Compound  Space group  Method  Remark  net magnetisation per formula unit [Bohr magnetons]
monoclinic Be12Cu8Sc4Zn3Zr2  C2/m  r2SCAN  -  0.00
orthorhombic perovskite CoNdO3  -  r2SCAN  4f moments left out  0.00
Sc2BiP  P63/mmc  r2SCAN  -  0.00
Ca3GeO4Cl2  Pnma  r2SCAN  -  0.00
cubic MgO  F-43m  r2SCAN  -  0.00
orthorhombic N4Si3  Pbam  r2SCAN  -  0.00
tetragonal H4SnTa5  P-4m2  r2SCAN  -  0.00
ScCrF5  C2/c  r2SCAN+U+rVV10  the magnetic order is undecided  4.00
rhombohedral Ni2O5Zn2  R-3m  r2SCAN+U  -  0.00
orthorhombic FeGa2Hf  Pnma  r2SCAN  -  0.00
monoclinic Ba2GeNZn  P21/m  r2SCAN+rVV10  -  0.39
Sr3Ge2As4  P-1  r2SCAN  -  0.00
tetragonal InLiRh4Ti2  P4/mmm  r2SCAN  -  0.00
Tm7Te  Cmcm  r2SCAN  4f moments left out; the magnetic order is undecided  0.25
orthorhombic CaO5Ti2  Pbam  r2SCANh  -  0.00
orthorhombic InSn8  Imma  r2SCAN+rVV10  -  0.00
LiCoS2  I-42d  r2SCAN  -  0.00
RuCo4Ni2  I4mm  PBEsol  another spin order may be lower  6.86
hexagonal AgLuPb  P63mc  r2SCAN  -  0.00
monoclinic F3Li6Mn2O5  C2/m  r2SCAN+U  -  0.00
orthorhombic NbO8TiZr2  Pmmm  PBEsol  -  0.38
C15 Co2Y  -  optPBE-vdW  doubtful: the cell isn't fully relaxed  1.66
hexagonal CrCs3Se3  P63/mcm  PBE  -  0.00
NbNi4  I4/m  r2SCAN  -  0.00